Calculated properties

With DFT (PBEsol), we obtain for InGaAl₂Sb₄ (space group Pmm2) a unit-cell volume (8 atoms) of 242.9 Å³.
Calculations on Co3MnO4 (space group Pmn21) with r²SCAN+U yield a unit-cell volume (16 atoms) of 196.2 Å³.
Calculations on MgSeO$_{4}$ (space group Cmcm, No. 63) with r2SCAN meta-GGA yield a unit-cell volume (Z = 4) of 290.2 Å³.
Calculations on Cs$_{4}$Pd$_{2}$Te$_{3}$Se (space group Pm, No. 6) with HSE06 hybrid DFT yield a unit-cell volume of 372.3 Å³, a number of formula units Z of 1 and a volume per atom of 37.23 Å³.
With r2SCAN meta-GGA, we obtain for Pb$_{5}$SnZnSe$_{7}$ (space group R3m, No. 160) a unit-cell volume (hexagonal axes) of 1166 Å³ and a number of atoms in the cell of 42.
Calculations on Ni-lizardite (Ni$_{3}$Si$_{2}$O$_{5}$(OH)$_{4}$) with r²SCAN+rVV10 yield a unit-cell volume of 173.0 Å³ and a number of atoms in the cell of 18.
Calculations on Au$_{9}$InSn$_{2}$ (space group P4/mmm, No. 123) with DFT (PBEsol) yield a unit-cell volume of 221.0 Å³ and a number of atoms in the cell of 12.
With PET-OMat-S (machine-learned potential), we obtain for hcp Zn (space group P63/mmc) a unit-cell volume (2 atoms) of 30.13 Å³.
Calculations on Cu$_{3}$O$_{2}$F$_{2}$ (space group P2$_{1}$/c, No. 14) with DFT (PBEsol) (remark: doubtful) yield a unit-cell volume (14 atoms) of 158.0 Å³ and a volume per atom of 11.28 Å³.
Calculations on FeVO$_{4}$ (space group Cmcm, No. 63) with r2SCAN meta-GGA yield a unit-cell volume (24 atoms) of 284.4 Å³.
With r2SCAN meta-GGA, we obtain for CaZn$_{2}$Ge$_{2}$ (space group C2/m, No. 12) a unit-cell volume of 191.2 Å³, a number of atoms in the cell of 10 and a volume per atom of 19.12 Å³.
Calculations on Hf$_{5}$Ga (space group Cmmm, No. 65) with DFT (PBEsol) yield a unit-cell volume of 241.3 Å³ and a number of formula units Z of 2.
Calculations on Ni$_{8}$Al$_{2}$P (space group I4/mmm, No. 139) with r2SCAN meta-GGA yield a unit-cell volume of 244.9 Å³ and a number of formula units Z of 2.
With DFT (PBEsol), we obtain for Hf3NbC2N2 (space group P4/mmm) a unit-cell volume of 92.21 Å³ and a number of formula units Z of 1.
With rev-vdW-DF2, we obtain for SnZn$_{4}$Se$_{4}$Te (space group R3m, No. 160) a unit-cell volume (hexagonal axes, 30 atoms) of 642.1 Å³.
Calculations on FeV$_{2}$S$_{6}$ (space group C2/m, No. 12) with rev-vdW-DF2 yield a unit-cell volume (Z = 2) of 301.8 Å³.
Calculations on Cd$_{3}$ZnS$_{3}$Se (space group P4/mmm, No. 123) with DFT-LDA yield a unit-cell volume of 152.2 Å³ and a number of formula units Z of 1.
Calculations on Sc$_{3}$Au$_{4}$Zn$_{2}$ (space group Amm2, No. 38) with r2SCAN meta-GGA yield a unit-cell volume (18 atoms) of 330.7 Å³ and a volume per atom of 18.37 Å³.
Calculations on WOs$_{3}$ (space group Pmmn, No. 59) with HSE06 hybrid DFT yield a unit-cell volume of 114.2 Å³ and a number of formula units Z of 2.
Calculations on Ni2TlPb2Bi4 (space group Pmn21) with r2SCAN meta-GGA yield a unit-cell volume (Z = 2) of 526.7 Å³.
Calculations on YTe5 (space group Cmcm) with r²SCAN+rVV10 yield a unit-cell volume (Z = 4) of 861.8 Å³.
Calculations on CsRbSnI$_{6}$ (space group P4/nmm, No. 129) with vdW-DF2 yield a unit-cell volume of 863.5 Å³, a number of formula units Z of 2 and a volume per atom of 47.97 Å³.
With HSE06 hybrid DFT, we obtain for CuGaW$_{2}$O$_{8}$ (space group P2/c, No. 13) a unit-cell volume of 265.2 Å³, a number of atoms in the cell of 24 and a volume per atom of 11.05 Å³.
Calculations on NbPSe (space group Immm, No. 71) with PET-MAD-S 1.6 (machine-learned potential) yield a unit-cell volume of 208.3 Å³ and a number of formula units Z of 4.